hexagonal WSeS (P-6m2), point defect S_i, optimal growth conditions for forming the defect / r2SCAN+rVV10 with HSE06 band edges (remark: further charges may be stable) / formation energy with Fermi level at valence band top (charge 0) 3.69 eV / formation energy with Fermi level at valence band top (charge -1) 5.44 eV / formation energy with Fermi level at valence band top (charge -2) 6.56 eV
CaMgP2O7 (P-1), O vacancy, site 2i at 0.37 0.1 0.66, in the growth that favours it most / r2SCAN with HSE06 band edges (remark: further charges may be stable) / formation energy with Fermi level at valence band top (charge +2) -4.08 eV / formation energy with Fermi level at valence band top (charge +1) -1.09 eV / formation energy with Fermi level at valence band top (charge 0) 1.49 eV
tetragonal YAgTe2 (P-421m), point defect Sb_Te, optimal growth conditions for forming the defect / r2SCAN+rVV10 with HSE06 band edges / formation energy with Fermi level at valence band top (charge 0) 1.79 eV / formation energy with Fermi level at valence band top (charge -1) 1.81 eV
Cd3ZnO4 (Pmn21), F on O's site, site 2a at 0 0.83 0.14, in the growth that favours it most / r2SCAN with HSE06 band edges (remark: Its formation energy is below zero at every Fermi level, so either the crystal takes up this defect in bulk, or a competing phase that would limit it isn't listed) / formation energy with Fermi level at valence band top (charge +1) -1.76 eV / formation energy with Fermi level at valence band top (charge 0) -0.47 eV
2H-WS2 (P63/mmc), point defect W_S, optimal growth conditions for forming the defect / r2SCAN+rVV10 with HSE06 band edges / formation energy with Fermi level at valence band top (charge +2) 4.77 eV / formation energy with Fermi level at valence band top (charge +1) 4.33 eV / formation energy with Fermi level at valence band top (charge 0) 5.05 eV / formation energy with Fermi level at valence band top (charge -1) 6.16 eV
Mg5SeS4 (I4/mmm), N on Se's site, in the growth that favours it most / r2SCAN with HSE06 band edges (remark: further charges may be stable) / formation energy with Fermi level at valence band top (charge 0) 1.99 eV / formation energy with Fermi level at valence band top (charge -1) 2.65 eV
triclinic Ag2W2O7 (P-1), point defect C_O, Wyckoff 2i, x = 0.3, y = 0.9, z = 0.8, at equilibrium with the decomposition phases / r2SCAN with HSE06 band edges / formation energy with Fermi level at valence band top (charge +2) 7.07 eV / formation energy with Fermi level at valence band top (charge 0) 9.18 eV / formation energy with Fermi level at valence band top (charge -2) 12.99 eV
wurtz-stannite Cu2HgSiSe4, point defect P_Si, optimal growth conditions for forming the defect / r2SCAN with HSE06 band edges / formation energy with Fermi level at valence band top (charge +1) 0.54 eV / formation energy with Fermi level at valence band top (charge 0) 1.57 eV / formation energy with Fermi level at valence band top (charge -1) 2.77 eV
monoclinic Mg3Al14O24 (Cm), point defect Mg_Al, 4b lattice site, (x, y, z) = (0.0, 0.25, 0.38), growth limit where this defect forms most easily / r2SCAN with HSE06 band edges (remark: further charges may be stable) / formation energy with Fermi level at valence band top (charge 0) 1.09 eV / formation energy with Fermi level at valence band top (charge -1) 2.84 eV
monoclinic C16H12K2O6 (P21/c), point defect Cl_O, 4e site (0.08, 0.66, 0.32), in equilibrium with the decomposition products of the host / r2SCAN+rVV10 with HSE06 band edges / formation energy with Fermi level at valence band top (charge 0) 3.13 eV / formation energy with Fermi level at valence band top (charge -1) 7.75 eV
tetragonal BeCdSi2P4 (I-4), point defect H_i, optimal growth conditions for forming the defect / r2SCAN with HSE06 band edges / formation energy with Fermi level at valence band top (charge +1) 0.60 eV / formation energy with Fermi level at valence band top (charge -1) 3.38 eV
tetragonal ordered Mg0.5Cd0.5SiP2 (I-4), point defect V_Si, 2d (0, 0.5, 0.75), growth limit minimizing the defect's ΔH_f / r2SCAN with HSE06 band edges (remark: further charges may be stable) / formation energy with Fermi level at valence band top (charge +2) 0.69 eV / formation energy with Fermi level at valence band top (charge +1) 1.53 eV / formation energy with Fermi level at valence band top (charge 0) 2.46 eV / formation energy with Fermi level at valence band top (charge -1) 4.48 eV / formation energy with Fermi level at valence band top (charge -2) 6.70 eV / formation energy with Fermi level at valence band top (charge -3) 8.51 eV
tetragonal ordered Mg0.25Cd0.5Zn0.25Se (I-4), point defect Al_Mg, optimal growth conditions for forming the defect / r2SCAN+rVV10 with HSE06 band edges / formation energy with Fermi level at valence band top (charge +1) -1.66 eV / formation energy with Fermi level at valence band top (charge 0) 0.55 eV
tetragonal Al2S3 (I41/amd), point defect F_S, Wyck. 16h, x/a = 0, y/b = 0.01, z/c = 0.08, allowed chemical potentials that minimize the defect's E_f / r2SCAN with HSE06 band edges / formation energy with Fermi level at valence band top (charge +1) -0.96 eV / formation energy with Fermi level at valence band top (charge 0) 1.58 eV / formation energy with Fermi level at valence band top (charge -1) 4.79 eV
tetragonal Cd4BeS5 (I-4), point defect Li_Be, optimal growth conditions for forming the defect / r2SCAN with HSE06 band edges / formation energy with Fermi level at valence band top (charge +1) 0.97 eV / formation energy with Fermi level at valence band top (charge -1) 1.68 eV
double perovskite Sr2YSbO6, point defect Li_Sr, optimal growth conditions for forming the defect / r2SCAN with HSE06 band edges / formation energy with Fermi level at valence band top (charge +1) 2.24 eV / formation energy with Fermi level at valence band top (charge 0) 2.33 eV / formation energy with Fermi level at valence band top (charge -1) 3.41 eV
tetragonal AgBiCr2O8 (I-4), point defect V_Cr, Wyckoff position 2d (0, 0.5, 0.75), chemical potentials set by the host's decomposition products / r2SCAN with HSE06 band edges (remark: By its imaginary polar vibration the perfect crystal would distort at 0 K, and these numbers are for the undistorted form) / formation energy with Fermi level at valence band top (charge +1) 2.61 eV / formation energy with Fermi level at valence band top (charge -1) 5.78 eV / formation energy with Fermi level at valence band top (charge -2) 7.23 eV / formation energy with Fermi level at valence band top (charge -3) 8.81 eV / formation energy with Fermi level at valence band top (charge -4) 10.67 eV
monoclinic AgPO3 (P21/c), point defect Ca_Ag, optimal growth conditions for forming the defect / r2SCAN with HSE06 band edges / formation energy with Fermi level at valence band top (charge -1) 5.45 eV
Au2O3 (Fdd2), Au vacancy, in equilibrium with the phases into which the crystal would decompose / r2SCAN with HSE06 band edges (remark: further charges may be stable) / formation energy with Fermi level at valence band top (charge +1) 2.42 eV / formation energy with Fermi level at valence band top (charge 0) 3.36 eV / formation energy with Fermi level at valence band top (charge -1) 4.83 eV / formation energy with Fermi level at valence band top (charge -2) 6.73 eV / formation energy with Fermi level at valence band top (charge -3) 9.53 eV
monoclinic Sr2TiO(PO4)2 (Cc), point defect Ti_i, optimal growth conditions for forming the defect / r2SCAN with HSE06 band edges (remark: further charges may be stable) / formation energy with Fermi level at valence band top (charge +4) -9.14 eV / formation energy with Fermi level at valence band top (charge +3) -6.63 eV / formation energy with Fermi level at valence band top (charge +2) -3.53 eV
tetragonal Ca5Bi3F (I4/mcm), point defect La_Ca, Wyckoff 4c, x = 0, y = 0, z = 0, in the chemical potential limit that most favors the defect / r2SCAN+rVV10 with HSE06 band edges / formation energy with Fermi level at valence band top (charge +1) 0.01 eV / formation energy with Fermi level at valence band top (charge 0) 0.42 eV
HoAsO4 (I41/amd), interstitial Ho, in the growth that favours it most / r2SCAN with HSE06 band edges / formation energy with Fermi level at valence band top (charge +3) -4.40 eV / formation energy with Fermi level at valence band top (charge +2) -0.73 eV / formation energy with Fermi level at valence band top (charge +1) 1.49 eV / formation energy with Fermi level at valence band top (charge 0) 5.96 eV / formation energy with Fermi level at valence band top (charge -1) 10.22 eV
Sr6Sc2Al4O15 (C2), Mg on Sc's site, in the growth that favours it most / r2SCAN with HSE06 band edges / formation energy with Fermi level at valence band top (charge +1) 0.65 eV / formation energy with Fermi level at valence band top (charge 0) 0.98 eV / formation energy with Fermi level at valence band top (charge -1) 2.29 eV
guanajuatite (Bi2Se3), point defect Zr_Bi, Wyckoff 4c, x = 0.01, y = 0.25, z = 0.17, in the chemical potential limit that most favors the defect / r2SCAN+rVV10 with HSE06 band edges / formation energy with Fermi level at valence band top (charge +1) -0.46 eV / formation energy with Fermi level at valence band top (charge 0) 1.07 eV